Computed values

At the r2SCAN level, Ca3Zn8Sn3 in Immm shows a formation energy from the elements of -0.30 eV/atom.

At the r2SCAN level, Ti2FePd in Fm-3m shows a formation energy from the elements of -0.30 eV/atom.

According to r2SCAN+rVV10, InGa3Se6 in P-3m1 has a formation energy from the elements of -0.53 eV/atom.

According to r2SCAN+rVV10, TaMo2Se6 in C2/m has a formation energy from the elements of -0.72 eV/atom.

According to HSE06, ScRhSi3 in Cmmm (remark: doubtful: it includes the strain energy of another functional's geometry) has a formation energy from the elements of -0.77 eV/atom.

At the r2SCAN level, MgAg7Zn2Sb2 in Cmmm shows a formation energy from the elements of 0.02 eV/atom.

At the r2SCAN level, Mg4CdHgBe2Se8 in Pm shows a formation energy from the elements of -1.01 eV/atom.

At the r2SCAN level, PtAg2Cu3 in P2/m shows a formation energy from the elements of 0.01 eV/atom.

At the HSE06 level, inverse spinel copper ferrite in Imma shows a formation energy from the elements of -1.45 eV/atom. Experiment gives CuFe2O4 (phase not stated) a formation enthalpy of -231.35 kcal/mol (298 K).

According to r2SCAN, Li2Cd2PAs in R3m has a formation energy from the elements of -0.59 eV/atom.

According to r2SCAN+rVV10, Hg4Cd5Se4S5 in C222 has a formation energy from the elements of -0.51 eV/atom.

At the r2SCAN level, Sr2CuO2I in R-3m shows a formation energy from the elements of -2.15 eV/atom.